{"formula": "Sn6Fe6Sc", "sg": "P6/mmm", "case": "(10-10) surface, top layer 2 Sn, then 4 Fe and, on the other side, top layer ScFe2Sn2, then 2 Sn", "xc": "DFT-r2SCAN", "average surface energy [J m-2]": 1.08, "mean surface stress (fxx + fyy)/2 (tension positive) [N/m]": 1.0}
{"formula": "Fe15Ge", "sg": "Cmmm", "case": "(110) surface, top layer Fe3Ge, then 4 Fe and, on the other side, top layer 4 Fe, then 4 Fe and 4 Fe", "xc": "DFT-r2SCAN", "average surface energy [J m-2]": 2.40, "mean surface stress (fxx + fyy)/2 (tension positive) [N/m]": 2.2}
{"formula": "Hf3MgN4", "sg": "Pm-3m", "case": "(210) surface, top layer a half layer of Hf2N2, then MgHfN2", "xc": "DFT-r2SCAN", "average surface energy [J m-2]": 2.52, "mean surface stress (fxx + fyy)/2 (tension positive) [N/m]": 2.0}
{"formula": "Ba7Al4Sb9", "sg": "Pmmn", "case": "(110) surface, ending in half a plane of Sb over Ba", "xc": "r²SCAN+rVV10", "average surface energy [J m-2]": 0.66, "mean surface stress (fxx + fyy)/2 (tension positive) [N/m]": 0.5}
{"formula": "Zr4YN4", "sg": "I4/m", "case": "(100) surface, top layer Y, then ZrN and, on the other side, top layer ZrN, then ZrN and ZrN", "xc": "DFT-r2SCAN", "average surface energy [J m-2]": 1.90, "mean surface stress (fxx + fyy)/2 (tension positive) [N/m]": 2.7}
{"formula": "ordered Sr0.25Ca0.75Te", "sg": "Cmmm", "case": "(010) surface, top layer SrCaTe2, then Ca2Te2 and, on the other side, top layer Ca2Te2, then SrCaTe2", "xc": "r²SCAN+rVV10", "average surface energy [J m-2]": 0.45, "mean surface stress (fxx + fyy)/2 (tension positive) [N/m]": 0.7}
{"formula": "Pd5CaP2", "sg": "Immm", "case": "(011) surface, top layer Ca, then Pd and, on the other side, top layer Pd, then P", "xc": "DFT-r2SCAN", "average surface energy [J m-2]": 1.30, "mean surface stress (fxx + fyy)/2 (tension positive) [N/m]": 1.8}
{"formula": "Ca2PdPtSn4", "sg": "Amm2", "case": "(001) surface, ending in Ca over 2 Sn and Pd and, on the other side, ending in Ca over 2 Sn and Pt", "xc": "DFT-r2SCAN", "average surface energy [J m-2]": 0.63, "mean surface stress (fxx + fyy)/2 (tension positive) [N/m]": 0.5}
{"formula": "NiBa2O4", "sg": "I4/mmm", "case": "(101) surface, top layer a half layer of Ba, then O", "xc": "DFT-r2SCAN", "average surface energy [J m-2]": 0.99, "mean surface stress (fxx + fyy)/2 (tension positive) [N/m]": 0.9}
{"formula": "Al4Ga3MgBa2", "sg": "P-4m2", "case": "(001) surface, top layer a half layer of Ba, then Ga and, on the other side, top layer a half layer of Ba, then Al", "xc": "DFT-r2SCAN", "average surface energy [J m-2]": 0.96, "mean surface stress (fxx + fyy)/2 (tension positive) [N/m]": 1.1}
{"formula": "Al3PdRhNiZr3", "sg": "P-6", "case": "(11-20) surface, top layer 2 Al, then NiRhPd and, on the other side, top layer Al, then Zr", "xc": "DFT-r2SCAN", "average surface energy [J m-2]": 1.95, "mean surface stress (fxx + fyy)/2 (tension positive) [N/m]": 1.4}
{"formula": "Cd2Zn2TeSe3", "sg": "C2", "case": "(11-1) surface, ending in CdSe over ZnSe and, on the other side, ending in Te over CdZn", "xc": "r²SCAN+rVV10", "average surface energy [J m-2]": 0.47, "mean surface stress (fxx + fyy)/2 (tension positive) [N/m]": 0.3}
{"formula": "CsCl-type GaIr", "case": "(111) surface, top layer Ga, then Ir and, on the other side, top layer Ir, then Ga", "xc": "DFT-r2SCAN", "average surface energy [J m-2]": 1.62, "mean surface stress (fxx + fyy)/2 (tension positive) [N/m]": 3.8}
{"formula": "Ag2CdSnTe2Se2", "sg": "Fmm2", "case": "(001) surface, ending in half a plane of Ag over 2 Se and, on the other side, ending in half a plane of Ag over 2 Te", "xc": "r²SCAN+rVV10", "average surface energy [J m-2]": 0.33, "mean surface stress (fxx + fyy)/2 (tension positive) [N/m]": 0.1}
{"formula": "BaSbF6", "sg": "C2/m", "case": "(001) surface, top layer Ba, then F and, on the other side, top layer F, then 2 F", "xc": "DFT-r2SCAN", "average surface energy [J m-2]": 0.060, "mean surface stress (fxx + fyy)/2 (tension positive) [N/m]": 0.2}
{"formula": "Al3Hf3C5", "sg": "P63/mmc", "case": "(0001) surface, top layer Al, then C and, on the other side, top layer AlC, then Al", "xc": "DFT-r2SCAN", "average surface energy [J m-2]": 1.78, "mean surface stress (fxx + fyy)/2 (tension positive) [N/m]": 3.0}
{"formula": "Ga2CuS4", "sg": "P-42m", "case": "(001) surface, top layer Cu, then 2 S and, on the other side, top layer 2 S, then 2 Ga", "xc": "DFT-r2SCAN", "average surface energy [J m-2]": 0.39, "mean surface stress (fxx + fyy)/2 (tension positive) [N/m]": -0.2}
{"formula": "SnHgCu2Se3S", "sg": "Cm", "case": "(110) surface, top layer a half layer of Se, then Cu and, on the other side, top layer a half layer of Se, then Hg", "xc": "DFT-r2SCAN", "average surface energy [J m-2]": 0.48, "mean surface stress (fxx + fyy)/2 (tension positive) [N/m]": 0.2}
{"formula": "Ni12Y2As7", "sg": "P-6", "case": "(11-20) surface, top layer Ni (out of Ni2As), then Ni and, on the other side, top layer NiAs (out of Ni2As), then NiAs", "xc": "DFT-r2SCAN", "average surface energy [J m-2]": 1.34, "mean surface stress (fxx + fyy)/2 (tension positive) [N/m]": 1.2}
{"formula": "InNb3P6O24", "sg": "R3", "case": "(10-14) surface, top layer O (out of 3 O), then O, 2 O, a half layer of P, O, a half layer of O and 2 P and, on the other side, top layer a half layer of O, then O, 2 O, a half layer of P, 2 O (out of 3 O) and P2O", "xc": "DFT-r2SCAN", "average surface energy [J m-2]": 1.27, "mean surface stress (fxx + fyy)/2 (tension positive) [N/m]": 1.1}
{"formula": "NiAg2Ba2O2Se2", "sg": "I4/mmm", "case": "(103) surface, top layer NiO, then BaAg and, on the other side, top layer BaAg, then OSe2", "xc": "DFT-r2SCAN", "average surface energy [J m-2]": 0.62, "ESS − EV (filled surface states) [eV]": 0.28, "mean surface stress (fxx + fyy)/2 (tension positive) [N/m]": 0.4}
{"formula": "FePd7", "sg": "Fm-3m", "case": "(110) surface, ending in FePd3 over 4 Pd and, on the other side, ending in 4 Pd over FePd3", "xc": "DFT-r2SCAN", "average surface energy [J m-2]": 1.77, "mean surface stress (fxx + fyy)/2 (tension positive) [N/m]": 1.2}
{"formula": "Al8Cu4Tb", "sg": "I4/mmm", "case": "(110) surface, top layer 2 Al, then 2 Al and 2 Cu and, on the other side, top layer TbCu2, then 2 Al", "xc": "DFT-r2SCAN", "average surface energy [J m-2]": 1.48, "mean surface stress (fxx + fyy)/2 (tension positive) [N/m]": 1.7}
{"formula": "Pd3Sr2Ge", "sg": "R-3m", "case": "(10-11) surface, top layer Pd, then Sr and, on the other side, top layer Sr, then Pd2Ge", "xc": "DFT-r2SCAN", "average surface energy [J m-2]": 0.80, "mean surface stress (fxx + fyy)/2 (tension positive) [N/m]": 2.2}
{"formula": "InNi2Zr2", "sg": "P4/mbm", "case": "(110) surface, top layer 2 In, then Zr and, on the other side, top layer Zr, then Ni", "xc": "DFT-r2SCAN", "average surface energy [J m-2]": 1.90, "mean surface stress (fxx + fyy)/2 (tension positive) [N/m]": 1.4}
{"formula": "Pd2LaO4", "sg": "I41/a", "case": "(001) surface, top layer 2 O, then 2 Pd and, on the other side, top layer La, then 2 O", "xc": "DFT-r2SCAN", "average surface energy [J m-2]": 2.01, "mean surface stress (fxx + fyy)/2 (tension positive) [N/m]": -0.5}
{"formula": "ZnCo4Zr", "sg": "F-43m", "case": "(111) surface, top layer Zn, then Co and, on the other side, top layer 3 Co, then Zr", "xc": "DFT-r2SCAN", "average surface energy [J m-2]": 2.16, "mean surface stress (fxx + fyy)/2 (tension positive) [N/m]": 0.9}
{"formula": "Sn3PdSr", "sg": "I4mm", "case": "(101) surface, top layer Sn, then Pd and, on the other side, top layer Sr, then Sn and Sn", "xc": "DFT-r2SCAN", "average surface energy [J m-2]": 0.72, "mean surface stress (fxx + fyy)/2 (tension positive) [N/m]": 0.8}
{"formula": "MgCu2SiTeSe3", "sg": "Cm", "case": "(11-1) surface, top layer a half layer of Mg, then Se", "xc": "DFT-r2SCAN", "average surface energy [J m-2]": 0.45, "mean surface stress (fxx + fyy)/2 (tension positive) [N/m]": 0.1}
{"formula": "Fe5B3", "sg": "I4/mcm", "case": "(101) surface, top layer B, then Fe, B and Fe and, on the other side, top layer Fe, then B and Fe", "xc": "DFT-r2SCAN", "average surface energy [J m-2]": 2.80, "mean surface stress (fxx + fyy)/2 (tension positive) [N/m]": 2.9}
{"formula": "Zr3NiO", "sg": "Cmcm", "case": "(021) surface, ending in Zr over O and, on the other side, ending in Ni over Zr", "xc": "DFT-r2SCAN", "average surface energy [J m-2]": 2.02, "mean surface stress (fxx + fyy)/2 (tension positive) [N/m]": 1.1}
{"formula": "Sr2ScGeSe5", "sg": "Cmc21", "case": "(001) surface, ending in half a plane of Sr over Se and Sr and, on the other side, ending in half a plane of Sr over Se and Ge", "xc": "r²SCAN+rVV10", "average surface energy [J m-2]": 0.73, "mean surface stress (fxx + fyy)/2 (tension positive) [N/m]": 1.5}